AuC3Ta4 (P63/mmc, #194) | DFT-r2SCAN | N_5d(EF) of Ta in states/(eV·Ta atom) 0.61 | N_5d(EF) of Au in states/(eV·Au atom) 0.23 | N_2p(EF) of C in states/(eV·C atom) 0.10
BeKTe3Ti (P21/m, #11) | r2SCAN+rVV10 | N_3d(EF) of Ti in states/(eV·Ti atom) 0.56 | N_5s(EF) of Te in states/(eV·Te atom) 0.001 | N_5p(EF) of Te in states/(eV·Te atom) 0.037
Au3Ba3Ga2 (Cmcm, #63) | DFT-r2SCAN | N_5d(EF) of Ba in states/(eV·Ba atom) 0.74 | N_5d(EF) of Au in states/(eV·Au atom) 0.080 | N_4s(EF) of Ga in states/(eV·Ga atom) 0.050 | N_4p(EF) of Ga in states/(eV·Ga atom) 0.74
CaPdGa11 (C2/m) | DFT-r2SCAN | N_3d(EF) of Ca in states/(eV·Ca atom) 0.22 | N_4d(EF) of Pd in states/(eV·Pd atom) 0.17 | N_4s(EF) of Ga in states/(eV·Ga atom) 0.092 | N_4p(EF) of Ga in states/(eV·Ga atom) 0.22
CaCuLaRh (Amm2, #38) | DFT-r2SCAN | N_3d(EF) of Ca in states/(eV·Ca atom) 0.30 | N_5d(EF) of La in states/(eV·La atom) 0.76 | N_4f(EF) of La in states/(eV·La atom) 0.065 | N_4d(EF) of Rh in states/(eV·Rh atom) 0.32 | N_3d(EF) of Cu in states/(eV·Cu atom) 0.054
CuLa2Zn (Fm-3m, #225) | DFT-r2SCAN | N_5d(EF) of La in states/(eV·La atom) 1.49 | N_4f(EF) of La in states/(eV·La atom) 0.11 | N_3d(EF) of Cu in states/(eV·Cu atom) 0.25 | N_3d(EF) of Zn in states/(eV·Zn atom) 0.022
BCuLa2Pt6 (R-3m, #166) | DFT-r2SCAN | N_5d(EF) of La in states/(eV·La atom) 0.27 | N_4f(EF) of La in states/(eV·La atom) 0.038 | N_5d(EF) of Pt in states/(eV·Pt atom) 0.22 | N_3d(EF) of Cu in states/(eV·Cu atom) 0.097 | N_2p(EF) of B in states/(eV·B atom) 0.32
Ni3SiZr2 (R-3m, #166) | DFT-r2SCAN | N_4d(EF) of Zr in states/(eV·Zr atom) 1.16 | N_3d(EF) of Ni in states/(eV·Ni atom) 0.74 | N_3p(EF) of Si in states/(eV·Si atom) 0.19
CaCuIn4 (Cmcm, #63) | DFT-r2SCAN | N_3d(EF) of Ca in states/(eV·Ca atom) 0.27 | N_3d(EF) of Cu in states/(eV·Cu atom) 0.064 | N_5s(EF) of In in states/(eV·In atom) 0.086 | N_5p(EF) of In in states/(eV·In atom) 0.23
LaNi12 (I4/mmm, #139) | DFT-r2SCAN | N_5d(EF) of La in states/(eV·La atom) 0.26 | N_4f(EF) of La in states/(eV·La atom) 0.045 | N_3d(EF) of Ni in states/(eV·Ni atom) 1.09
Ag4La5Sc4 (I4/m, #87) | DFT-r2SCAN | N_5d(EF) of La in states/(eV·La atom) 0.91 | N_4f(EF) of La in states/(eV·La atom) 0.093 | N_3d(EF) of Sc in states/(eV·Sc atom) 0.87 | N_4d(EF) of Ag in states/(eV·Ag atom) 0.046
AlCu3Y2 (Fmmm, #69) | DFT-r2SCAN | N_4d(EF) of Y in states/(eV·Y atom) 0.97 | N_3d(EF) of Cu in states/(eV·Cu atom) 0.12 | N_3p(EF) of Al in states/(eV·Al atom) 0.89
Al6TaTi (P4/mmm, #123) | DFT-r2SCAN | N_3d(EF) of Ti in states/(eV·Ti atom) 0.83 | N_5d(EF) of Ta in states/(eV·Ta atom) 0.56 | N_3p(EF) of Al in states/(eV·Al atom) 0.079
Fe4Sb3 (C2/m, #12) | DFT-r2SCAN | N_3d(EF) of Fe in states/(eV·Fe atom) 0.48 | N_5s(EF) of Sb in states/(eV·Sb atom) 0.035 | N_5p(EF) of Sb in states/(eV·Sb atom) 0.30
AuGa5 (C2/m, #12) | DFT-r2SCAN | N_5d(EF) of Au in states/(eV·Au atom) 0.095 | N_4s(EF) of Ga in states/(eV·Ga atom) 0.10 | N_4p(EF) of Ga in states/(eV·Ga atom) 0.22
La3Ir4Sn4 (I-43m) | DFT-r2SCAN | N_5d(EF) of La in states/(eV·La atom) 0.22 | N_4f(EF) of La in states/(eV·La atom) 0.023 | N_5d(EF) of Ir in states/(eV·Ir atom) 0.18 | N_5s(EF) of Sn in states/(eV·Sn atom) 0.005 | N_5p(EF) of Sn in states/(eV·Sn atom) 0.055
Au2Zn7 (P-3m1, #164) | DFT-r2SCAN | N_5d(EF) of Au in states/(eV·Au atom) 0.041 | N_3d(EF) of Zn in states/(eV·Zn atom) 0.005
BaCuIn (Pnma) | DFT-r2SCAN | N_5d(EF) of Ba in states/(eV·Ba atom) 0.25 | N_3d(EF) of Cu in states/(eV·Cu atom) 0.028 | N_5s(EF) of In in states/(eV·In atom) 0.019 | N_5p(EF) of In in states/(eV·In atom) 0.20
Y4NiPt3 (Pm) | DFT-r2SCAN | N_4d(EF) of Y in states/(eV·Y atom) 0.75 | N_3d(EF) of Ni in states/(eV·Ni atom) 0.31 | N_5d(EF) of Pt in states/(eV·Pt atom) 0.11
In11La5Ni6 (Cmmm, #65) | DFT-r2SCAN | N_5d(EF) of La in states/(eV·La atom) 0.39 | N_4f(EF) of La in states/(eV·La atom) 0.046 | N_3d(EF) of Ni in states/(eV·Ni atom) 0.37 | N_5s(EF) of In in states/(eV·In atom) 0.032 | N_5p(EF) of In in states/(eV·In atom) 0.19
Fe4P12Tb (Im-3, #204) | DFT-r2SCAN | N_5d(EF) of Tb in states/(eV·Tb atom) 0.065 | N_3d(EF) of Fe in states/(eV·Fe atom) 0.72 | N_3p(EF) of P in states/(eV·P atom) 0.23
Mn2Te3 (P63/mcm, #193) | DFT-r2SCAN | N_3d(EF) of Mn in states/(eV·Mn atom) 0.11 | N_5s(EF) of Te in states/(eV·Te atom) 0.004 | N_5p(EF) of Te in states/(eV·Te atom) 0.41
Hf2P3Y (Immm, #71) | DFT-r2SCAN | N_4d(EF) of Y in states/(eV·Y atom) 0.32 | N_5d(EF) of Hf in states/(eV·Hf atom) 0.57 | N_3p(EF) of P in states/(eV·P atom) 0.10
Sc4RhBi (P21/m) | DFT-r2SCAN | N_3d(EF) of Sc in states/(eV·Sc atom) 0.75 | N_4d(EF) of Rh in states/(eV·Rh atom) 0.21 | N_6s(EF) of Bi in states/(eV·Bi atom) 0.015 | N_6p(EF) of Bi in states/(eV·Bi atom) 0.098
La2PdCuGe2 (P-6m2) | DFT-r2SCAN | N_5d(EF) of La in states/(eV·La atom) 0.32 | N_4f(EF) of La in states/(eV·La atom) 0.058 | N_4d(EF) of Pd in states/(eV·Pd atom) 0.19 | N_3d(EF) of Cu in states/(eV·Cu atom) 0.12 | N_4s(EF) of Ge in states/(eV·Ge atom) 0.010 | N_4p(EF) of Ge in states/(eV·Ge atom) 0.48
NiIrZn (C2/m) | DFT-r2SCAN | N_3d(EF) of Ni in states/(eV·Ni atom) 0.80 | N_5d(EF) of Ir in states/(eV·Ir atom) 0.70 | N_3d(EF) of Zn in states/(eV·Zn atom) 0.015
GeSc2Sn (P21/m, #11) | DFT-r2SCAN | N_3d(EF) of Sc in states/(eV·Sc atom) 0.71 | N_5s(EF) of Sn in states/(eV·Sn atom) 0.005 | N_5p(EF) of Sn in states/(eV·Sn atom) 0.24 | N_4s(EF) of Ge in states/(eV·Ge atom) 0.005 | N_4p(EF) of Ge in states/(eV·Ge atom) 0.15
AgGe2Se2Te (Cmc21, #36) | r2SCAN+rVV10 | N_4d(EF) of Ag in states/(eV·Ag atom) 0.11 | N_4s(EF) of Ge in states/(eV·Ge atom) 0.18 | N_4p(EF) of Ge in states/(eV·Ge atom) 0.24 | N_5s(EF) of Te in states/(eV·Te atom) 0.009 | N_5p(EF) of Te in states/(eV·Te atom) 0.59 | N_4p(EF) of Se in states/(eV·Se atom) 0.36
VCo6Ga5 (Cmmm) | DFT-r2SCAN | N_3d(EF) of V in states/(eV·V atom) 0.83 | N_3d(EF) of Co in states/(eV·Co atom) 0.41 | N_4s(EF) of Ga in states/(eV·Ga atom) 0.018 | N_4p(EF) of Ga in states/(eV·Ga atom) 0.12
As2GeNi5 (Immm, #71) | DFT-r2SCAN | N_3d(EF) of Ni in states/(eV·Ni atom) 0.68 | N_4s(EF) of Ge in states/(eV·Ge atom) 0.043 | N_4p(EF) of Ge in states/(eV·Ge atom) 0.39 | N_4s(EF) of As in states/(eV·As atom) 0.082 | N_4p(EF) of As in states/(eV·As atom) 0.38
AgBPd2 (R3m, #160) | DFT-r2SCAN | N_4d(EF) of Pd in states/(eV·Pd atom) 0.13 | N_4d(EF) of Ag in states/(eV·Ag atom) 0.039 | N_2p(EF) of B in states/(eV·B atom) 0.25
Al3Hf5Zr (P63/mcm, #193) | DFT-r2SCAN | N_5d(EF) of Hf in states/(eV·Hf atom) 0.98 | N_4d(EF) of Zr in states/(eV·Zr atom) 1.06 | N_3p(EF) of Al in states/(eV·Al atom) 0.20